Simulation summary

formula & theory & result \\
\hline
InN(10$\bar{1}$0) deposited on Si$_{2}$N$_{2}$O(100) & r2SCAN+rVV10 & shortest nearest-neighbour distance across the interface 1.70 angstrom \\
Ni$_{3}$Sn$_{4}$(100) deposited on MgS(100) & r2SCAN+rVV10 & shortest nearest-neighbour distance across the interface 2.22 angstrom \\
MgPd(110) deposited on LaGaO$_{3}$(001) & r2SCAN+rVV10 & shortest nearest-neighbour distance across the interface 1.92 angstrom; dipole potential step across the interface -0.10 eV \\
OsSi(100) deposited on AlAsO$_{4}$(01$\bar{1}$2) & r2SCAN+rVV10 & shortest nearest-neighbour distance across the interface 1.66 angstrom \\
ScPd$_{3}$(110) deposited on Si$_{3}$Ge(112) [diamond structure (110)] & r2SCAN+rVV10 & shortest nearest-neighbour distance across the interface 2.28 angstrom; dipole potential step across the interface -0.54 eV \\
SrAg$_{5}$(0001) deposited on BAs(111)B & r2SCAN+rVV10 & shortest nearest-neighbour distance across the interface 2.82 angstrom \\
TaB$_{2}$(0001) deposited on MgAl$_{2}$Se$_{4}$(0001) & r2SCAN+rVV10 & shortest nearest-neighbour distance across the interface 2.61 angstrom; dipole potential step across the interface 1.34 eV \\
P63/mmc Re(0001) on P-3m1 Sm2O2Se(01-11) & r2SCAN+rVV10 & shortest nearest-neighbour distance across the interface 2.14 angstrom; dipole potential step across the interface 1.82 eV \\
TaN(11$\bar{2}$0) (P$\bar{6}$2m) deposited on ZrRh$_{3}$(100) & r2SCAN+rVV10 & shortest nearest-neighbour distance across the interface 2.03 angstrom \\
CoSn$_{2}$(101) deposited on CaSb$_{2}$O$_{6}$(10$\bar{1}$2) & r2SCAN+rVV10 & shortest nearest-neighbour distance across the interface 2.07 angstrom; dipole potential step across the interface -0.322 eV \\
Cu$_{3}$Sn(100) deposited on SrCaGe(001) & r2SCAN+rVV10 & shortest nearest-neighbour distance across the interface 2.48 angstrom; dipole potential step across the interface 2.44 eV \\
Rh$_{2}$P(110) deposited on AlN(11$\bar{2}$0) & r2SCAN+rVV10 & shortest nearest-neighbour distance across the interface 2.13 angstrom; dipole potential step across the interface 0.544 eV \\